With DFT (PBEsol), we obtain for Y$_6$Ru$_4$ZnCd in P4/mmm, no. 123 a volume of the conventional unit cell of 490.5 Å³ and a number of formula units Z of 2. With r2SCAN+D4, we obtain for Mo$_3$O$_2$S$_7$ in Amm2, no. 38 a volume of the conventional unit cell of 489.1 Å³ and a number of atoms in the cell of 24. Calculations on Ta$_4$Ga$_2$C in Pbam, no. 55 with DFT (r2SCAN) yield a cell volume V of 220.0 Å³, a number of atoms in the cell of 14 and a volume per atom of 15.72 Å³. Calculations on β-GeS2 in P21/c with DFT (PBE) (remark: it relaxed far from the starting structure) yield a cell volume V (Z = 16) of 1525 Å³ and a volume per atom of 31.77 Å³.